Simulation summary

NiRhF6 (#148), absolute temperature 300 K by r2SCAN+U → median phonon MFP for thermal transport 32 nm, median vg of heat-carrying phonons 3.1 km s⁻¹, median phonon scattering time for heat-carrying modes 10 ps
BaNdCuO2(BO3) (#100), absolute temperature 600 K by r²SCAN → median phonon MFP for thermal transport 6.7 nm, median vg of heat-carrying phonons 2.7 km s⁻¹, median phonon scattering time for heat-carrying modes 2.8 ps
Zn2GeSe4 (#121), absolute temperature 300 K by r²SCAN → median phonon MFP for thermal transport 87 nm, median vg of heat-carrying phonons 2.1 km s⁻¹, median phonon scattering time for heat-carrying modes 40 ps
half-Heusler ScNiBi (F-43m), at 300 K by r²SCAN → median phonon MFP for thermal transport 69 nm, median vg of heat-carrying phonons 2.3 km s⁻¹, median phonon scattering time for heat-carrying modes 27 ps
zinc sulfide (ZnS) (#156), absolute temperature 300 K by r²SCAN → median phonon MFP for thermal transport 300 nm, median vg of heat-carrying phonons 2.5 km s⁻¹, median phonon scattering time for heat-carrying modes 98 ps
LaScS3 (#62), absolute temperature 300 K by r²SCAN → median phonon MFP for thermal transport 14 nm, median vg of heat-carrying phonons 2.5 km s⁻¹, median phonon scattering time for heat-carrying modes 5.5 ps
Ba3MnTa2O9 (P-3m1), at 300 K by r2SCAN+U → median phonon MFP for thermal transport 16 nm, median vg of heat-carrying phonons 2.6 km s⁻¹, median phonon scattering time for heat-carrying modes 6.7 ps
Ca2CuCoN2 (#47), absolute temperature 300 K by r²SCAN → median phonon MFP for thermal transport 22 nm, median vg of heat-carrying phonons 3.6 km s⁻¹, median phonon scattering time for heat-carrying modes 6.7 ps
CaSn2O3 (#62), absolute temperature 600 K by r2SCAN+rVV10 → median phonon MFP for thermal transport 27 nm, median vg of heat-carrying phonons 2.1 km s⁻¹, median phonon scattering time for heat-carrying modes 13 ps
Cu3In2(PO4)4 (#14), absolute temperature 600 K by r²SCAN → median phonon MFP for thermal transport 32 nm, median vg of heat-carrying phonons 3.0 km s⁻¹, median phonon scattering time for heat-carrying modes 8.5 ps
lithium disilicate (Li2Si2O5) (#60), absolute temperature 600 K by r²SCAN → median phonon MFP for thermal transport 14 nm, median vg of heat-carrying phonons 3.8 km s⁻¹, median phonon scattering time for heat-carrying modes 3.5 ps
magnesium boron nitride (Mg3BN3) (#123), absolute temperature 600 K by r²SCAN → median phonon MFP for thermal transport 5.3 nm, median vg of heat-carrying phonons 4.6 km s⁻¹, median phonon scattering time for heat-carrying modes 1.2 ps
LiBaAs (#187), absolute temperature 300 K by r2SCAN+rVV10 → median phonon MFP for thermal transport 20 nm, median vg of heat-carrying phonons 2.0 km s⁻¹, median phonon scattering time for heat-carrying modes 10 ps
RbTbSe2 (#166), absolute temperature 300 K by r2SCAN+rVV10 → median phonon MFP for thermal transport 18 nm, median vg of heat-carrying phonons 1.7 km s⁻¹, median phonon scattering time for heat-carrying modes 10 ps
HfO2 (P42/nmc), at 300 K by r²SCAN → median phonon MFP for thermal transport 1.5 nm, median vg of heat-carrying phonons 3.9 km s⁻¹, median phonon scattering time for heat-carrying modes 0.36 ps
GeTeSe (#11), absolute temperature 300 K by r2SCAN+rVV10 → median phonon MFP for thermal transport 14 nm, median vg of heat-carrying phonons 1.5 km s⁻¹, median phonon scattering time for heat-carrying modes 8.2 ps